Simulation summary

Crystal & Space group & Functional & Remark & Result \\
\hline
chalcopyrite CuGaS₂(110) & - & HSE06, with the vacuum from r2SCAN+rVV10 & - & surface ionisation energy calculated with HSE06 6.02 eV; surface hybrid-functional (HSE06) electron affinity at the most stable facet 3.68 eV \\
calcium cobalt oxide (Ca₄CoO₅) & R3̄m & r2SCAN+U+rVV10 & the magnetic order is undecided & total magnetic moment per atom 0.30 Bohr magnetons per atom \\
cesium sodium chromium bromide (Cs₂NaCrBr₆) & P3̄m1 & r2SCAN+rVV10 & - & total magnetic moment per atom 0.00 Bohr magnetons per atom \\
copper rhenium oxide (CuReO₄) & P3₁21 & HSE06 & - & computed band gap Eg 2.66 eV \\